When V2W7 in #164 is calculated with r2SCAN, the shear modulus G is 131 GPa, the modulus of elasticity in tension is 343 GPa, the Poisson's ratio (μ) is 0.30, the density ρ is 16.7 g/cm3, the bulk modulus of elasticity is 293 GPa and the universal anisotropy index A^U is 0.11.
When Ba4Mn3O10 in #64 is calculated with r²SCAN+U, the shear modulus G is 57 GPa and the modulus of elasticity in tension is 145 GPa.
When BaAuO2 in #12 is calculated with r2SCAN, the shear modulus G is 26.4 GPa, the modulus of elasticity in tension is 71.4 GPa, the Poisson's ratio (μ) is 0.36, the density ρ is 8.42 g/cm3, the bulk modulus of elasticity is 81.2 GPa and the universal anisotropy index A^U is 1.4.
When delafossite SmCuO2 is calculated with r2SCAN, the shear modulus G is 31.3 GPa, the modulus of elasticity in tension is 86.6 GPa, the Poisson's ratio (μ) is 0.38, the density ρ is 6.20 g/cm3, the bulk modulus of elasticity is 120 GPa and the universal anisotropy index A^U is 4.1.